DFT results

ε-MoO₃ by r²SCAN+rVV10 => static bulk modulus 41 GPa, heat capacity at constant pressure at 300 K 72.8 J/(mol K), specific heat at 300 K 0.506 J/(g K) [measured: MoO3 (orthorhombic, Pnma): heat capacity 75 J/(mol K) (298 K)]